DFT results

formula & functional & theoretical lower sheet's gap [eV] & theoretical upper sheet's gap [eV] \\
\hline
1L-SnS/1L-MoSe$_{2}$ & HSE06 with r2SCAN's spin-orbit shift & 1.795 & 2.126 \\
1L-MoSeS/1L-ZrSeS & HSE06 with r2SCAN's spin-orbit shift & 1.376 & 1.938 \\